Bi1 F8 Mg1 Sb1 (Cm)
functional: rVV10
calculated Eg (direct): 4.415 eV

magnesium monoxide (Fm3̄m), F–Ga complex (FO–GaMg)
functional: HSE
E_bind (energy released on pairing) for Fermi level at the valence band maximum: -0.58 eV
E_bind (energy released on pairing) for Fermi level in the middle of the gap: -0.58 eV
E_bind (energy released on pairing) for Fermi level at the conduction band minimum: 1.40 eV
E_bind (energy released on pairing) for neutral pair from neutral constituents: 2.49 eV

F3 Fr1 Mn1 (R3̄m)
functional: r2SCAN+U
electron effective mass in the ab plane: 0.41 m_e
electron effective mass along the c axis: 0.40 m_e

Pt1 S3 Te3 Zr2 (Cm)
functional: r2SCAN+D3(BJ)
V/N: 25.1 A^3/atom

Ga1 V2 (Cmcm)
functional: r²SCAN
bulk modulus B: 143 GPa

Ba2Si (Pnma)
functional: HSE06 + spin-orbit coupling
intrinsic thermopower at 300 K: -68 μV K⁻¹
intrinsic thermopower at 600 K: -30 μV K⁻¹

Ge1 La1 Si1 (I4̄m2)
functional: r²SCAN
remark: metallic, and in good metals electrons carry most of the heat
Pugh's ductility index (B/G): 4.36
longitudinal sound velocity vL: 4.05 km s⁻¹
transverse wave speed cT: 1.70 km s⁻¹
average sound velocity: 1.92 km s⁻¹
Debye characteristic temperature: 201 K
minimum lattice thermal conductivity κ_min: 0.51 W/mK

Ag1 Ca3 Mg2 (Cmmm)
functional: r²SCAN
Drude plasma energy ħΩ_p: 4.76 eV
Fermi velocity vF (rms): 5.63 ×10⁵ m/s
figure of merit ρ0λ: 13.2 ×10⁻¹⁶ Ω m²
minimum plasma frequency: 4.39 eV
largest principal plasma frequency: 4.95 eV
figure of merit ρλ along the optimal transport axis: 12.4 ×10⁻¹⁶ Ω m²

Ga2 La1 Pt1 Ru1 (P4/nmm)
functional: r²SCAN
hyperbolic window width: 0.00 eV
⟨ε2^inter⟩ (800–2500 nm): 37

As2 K1 Na1 Pb2 (P3m1)
functional: r²SCAN
Eg (r2SCAN, no SOC): 0.49 eV

Rb2S2 (P-62m), As on S's site, site 4h at 1/3 2/3 0.18
functional: r2SCAN+rVV10 with HSE06 band edges
donor level (+1/0) above Ev: 0.67 eV
donor level (+1/0) below Ec: 2.01 eV
acceptor level (0/-1) above Ev: 2.05 eV
acceptor level (0/-1) below Ec: 0.62 eV

Ni3 Sc2 Zn4 (Fmmm)
functional: r²SCAN
CIELAB lightness: 84
CIELAB red-green coordinate a*: 0.00
color parameter b*: 7
CIELAB chroma C*: 7

LiRhSe2 (P-3m1)
functional: HSE
calculated Eg: 1.40 eV

A15 trimolybdenum silicide (Pm3̄n), W dopant on a Si site (WSi), site fraction 1/8
functional: r2SCAN+D3(BJ)-ATM+SOC
substitution energy: 2.53 eV

In1 Ni1 Pt1 Ru1 (F4̄3m)
functional: r²SCAN
magnetic moment: 0.57 μ_B/atom

Rb4LiNp3O12 (I4/mmm)
functional: r2SCAN+U
calculated band-gap energy (incl. SOC): 1.03 eV